formula & method & Sommerfeld coefficient [mJ/(mol K²)] \\
\hline
UPd2Al3 (polycrystal, normal state, antiferromagnetically ordered) & experiment & 139.8 \\
Co & experiment & 5.1 \\
LaMo6S8 (R-3, Chevrel phase) & experiment & 37.9 \\
Mo (isotope 100Mo, reprocessed to remove carbon, calorimetric) & experiment & 1.75 \\
Th (α) & experiment & 4.3 \\
UPt4Ge12 (Im-3, filled skutterudite) & experiment & 156.1 \\
Tm & experiment & 22.3 \\
CaAl2Si2 (CaAl2Si2 type) & experiment & 0.52 \\
NbC0.479 (pressed powder) & experiment & 1.57 \\
Ti0.8Nb0.2 & experiment & 9.13 \\
CeInPt4 & experiment & 2500.2 \\
La & experiment & 9.4 \\
V2.97Si & experiment & 46.8 \\
BaPt4Ge12 (filled skutterudite) & experiment & 42 \\
Dy (α') & experiment & 4.9 \\
Nb3Te4 & experiment & 18.69 \\
Nb0.6Re0.1Zr0.1Hf0.1Ti0.1 & experiment & 7.1 \\
Mn (α) & experiment & 10.6 \\
CeRuSn3 (0.6 K) & experiment & 1400 \\
UCuSn (P63/mmc, CaIn2 type, low-temperature C/T, lowest T or extrapolated to 0 K) & experiment & 53.1 \\
Ti (normal state) & experiment & 3.3 \\
LaPt3Si (normal state) & experiment & 11 \\
ZrZn2 (Fd-3m, MgCu2 type) & experiment & 38.1 \\
YbAgCu4 (heavy-fermion low-temperature C/T) & experiment & 244.8 \\
Fe & experiment & 5.04 \\
Y & experiment & 8.37 \\
UCd11 (extrapolated from above TN) & experiment & 840 \\
Rh17S15 (Pm-3m, miassite) & experiment & 110.1 \\
VC0.5 (orthorhombic) & experiment & 2.27 \\
Nb0.3Mo0.7 (Im-3m, bcc) & experiment & 1.46 \\
NbSe2 & experiment & 20.49 \\
Co2Sc (Fd-3m, MgCu2 type) & experiment & 24.39 \\